Simulation summary

## C14H16N2O8Zn(010) (P-1, triclinic), top layer half a layer of H, then 2 H and O, from the bulk band edges
HSE06 hybrid DFT results
surface ionization potential (IP): 6.07 eV

## VCo8 (I4/mmm, tetragonal)
r2SCAN meta-GGA results
V 3d contribution to N(EF) in states per eV per V atom: 0.61
Co 3d contribution to N(EF) in states per eV per Co atom: 0.57

## Pd3AuZn4 (P4/mmm, tetragonal)
r2SCAN meta-GGA results
formation energy: -0.50 eV per atom

## BaZnMo2O8(01-12) (P-3m1, trigonal), top layer 2 O, then O, from the bulk band edges
r2SCAN meta-GGA results
CBM depth below vacuum: 3.37 eV

## orthorhombic AlInN2 (100) [wurtzite (11-20)]/cubic SiGe (110) interface
r2SCAN+rVV10 results
separation work: 2.19 J/m^2
minimum atom–atom distance between film and substrate: 1.71 Å
interfacial dipole: -0.82 eV

## Ag3IF3 (C2/m, monoclinic)
r2SCAN meta-GGA results
formation energy: -1.00 eV per atom

## Ta2MnB2 (P4/mbm)
r2SCAN meta-GGA results
atomic volume: 11.2 Å³/atom

## VBO4 (I-4, tetragonal)
r2SCAN meta-GGA results
high-frequency edge of the phonon DOS: 1130 cm-1
highest LO phonon frequency at Γ: 1129 cm-1

## Mg3NiPt2 (Cmmm)
r2SCAN meta-GGA results
lightness (L*): 83
a*: 0.00
b*: 1
CIE 1976 a,b chroma: 1

## Ac3Pt4Si2 (C2/m, monoclinic)
r2SCAN meta-GGA results
real part of the dielectric function at 633 nm: -6.6
ε2 at 633 nm: 14

## La3Ga4Al4 (Immm, orthorhombic)
r2SCAN meta-GGA results
average Bader volume of La: 24.0 Å^3
average Bader volume of Ga: 28.4 Å^3
average Bader volume of Al: 15.3 Å^3

## Cs3CeY2S6 (C2/m, monoclinic)
r2SCAN+rVV10 results
minimum Y–S interatomic distance: 2.78 Å
minimum Ce–S interatomic distance: 2.86 Å
minimum Cs–S interatomic distance: 3.43 Å

## Ag2CdGeTe2Se2 (C2, monoclinic)
r2SCAN+rVV10 with the gap of HSE06, with independent particles results
film extinction coefficient at 633 nm: 0.79
real part of the film's complex refractive index at 633 nm: 3.18

## YSc3O6(201) (Ia-3, cubic), top layer O (out of 4 O), then Sc, ScO, O, 3 O (out of 4 O) and Y2Sc2
r2SCAN meta-GGA results
specific surface energy: 1.87 J/m^2

## tetragonal AgInS2 (110)/tetragonal CdSnP2 (110) interface
r2SCAN+rVV10 results
separation work: 1.38 J/m^2
minimum atom–atom distance between film and substrate: 2.44 Å
interfacial dipole: 0.299 eV

## PtGaGe (F-43m, cubic)
AM05 results
remark: doubtful
DOS within ~0.4 eV of EF: 0.349 states/eV per atom

## La9In2Sn (P4/mmm, tetragonal)
r2SCAN meta-GGA results
total magnetic moment per atom: 0.20 μB/atom

## Zr3Au2 (P4/mmm, tetragonal)
r2SCAN meta-GGA results
DOS at the Fermi level: 0.84 per eV per atom

## LiCmPo2 (R-3m, rhombohedral)
r2SCAN+rVV10 results
magnitude of the Cm spin magnetic moment with spin-orbit coupling: 6.71 Bohr magnetons

## Ca5Ga2As6 (Pbam)
r2SCAN shifted to the HSE06 gap results
calculated absorption onset energy minus bandgap: 0.62 eV
direct absorption edge (α = 10 μm⁻¹): 2.20 eV
direct absorption coefficient at 589 nm: 9.2 per μm
η_max of an ideal 0.5 μm thick solar cell (direct transitions only): 14.5 %

## CuAlBr3Cl (P1, triclinic)
r2SCAN+rVV10 results
electron effective mass along an axis tilted 21 degrees from [1−1−1]: 0.36 m_0
electron effective mass along an axis tilted 19 degrees from [111]: 0.37 m_0
electron effective mass along an axis tilted 12 degrees from [01−1]: 0.38 m_0

## CaAu2Si2 (P4/nmm, tetragonal)
r2SCAN meta-GGA results
real part of the dielectric function at 633 nm: -7.0
ε2 at 633 nm: 12

## Ac2O2Se (P-3m1), at 600 K
r2SCAN meta-GGA results
phonon thermal conductivity (κph): 4.6 W m-1 K-1
κL (isotopically pure): 4.6 W m-1 K-1
lattice thermal conductivity including grain-boundary scattering (100 nm grains): 3.3 W m-1 K-1
lattice thermal diffusivity (D_lat): 2.7 mm²/s
volumetric heat capacity at constant volume: 1.74 MJ/(m³ K)
anharmonic linewidth/frequency (heat-capacity-weighted, %): 3.0

## LaCu2As2 (P4/nmm)
r2SCAN meta-GGA results
imaginary dielectric function ε2 (interband only) at 0.5 eV: 22
imaginary dielectric function ε2 (interband only) at 0.75 eV: 14
imaginary dielectric function ε2 (interband only) at 1 eV: 13
imaginary dielectric function ε2 (interband only) at 1.25 eV: 14
imaginary dielectric function ε2 (interband only) at 1.5 eV: 14
imaginary dielectric function ε2 (interband only) at 2 eV: 22